crystal, space group, functional, result
K2ReI2Cl4, I4/m, r²SCAN+rVV10, cell volume V (18 atoms) 548.5 Å³
NbSbO4, Pna21, r²SCAN, cell volume V 326.6 Å³; number of atoms in the cell 24
TlSbTe2, "R3m, #160", GGA-PBEsol, cell volume V (hexagonal axes) 394.3 Å³; number of formula units Z 3; volume per atom 32.86 Å³
LiCdF3, "Pm-3m, #221", PET-MAD-S 1.6 (machine-learned potential), cell volume V 49.36 Å³; number of atoms in the cell 5
MgScAlO4, "R3m, #160", r²SCAN+rVV10, "cell volume V (hexagonal axes, 21 atoms) 224.5 Å³"
NSe2, "Im-3, #204", LDA, cell volume V 719.0 Å³; number of atoms in the cell 36
PbHg2I3Cl3, "R3, #146", r²SCAN+rVV10, "cell volume V (hexagonal axes, 27 atoms) 868.3 Å³"
RbLiMgSe2, I-4m2, TM, cell volume V 253.1 Å³; number of atoms in the cell 10
Mo2N, "R-3m, #166", LDA, "cell volume V (hexagonal axes, Z = 3) 104.5 Å³"
GaAl2P2As, Imm2, MACE-MPA-0 (machine-learned potential), cell volume V 259.3 Å³; number of formula units Z 2
GaIn4P2As3, "Imm2, #44", HISS, cell volume V 512.8 Å³; number of atoms in the cell 20
MgCdAgInS4, "Cm, #8", TPSS, cell volume V 397.3 Å³; number of formula units Z 2
ThScB4, "P6/mmm, #191", GGA-PBEsol, cell volume V 68.40 Å³; number of atoms in the cell 6
GeTa16Mo8Se47, Cm, r²SCAN, cell volume V 3276 Å³; number of atoms in the cell 144
LaMn2SnBi2, "P4/nmm, #129", r²SCAN+rVV10, cell volume V 303.2 Å³; number of atoms in the cell 12; volume per atom 25.27 Å³
Au, Im-3m, r²SCAN, cell volume V 35.34 Å³; number of atoms in the cell 2